DFT (r2SCAN) run on Ca₂HfGeO₆ (R3) finished: shear modulus μ = 67 GPa, Young's modulus = 174 GPa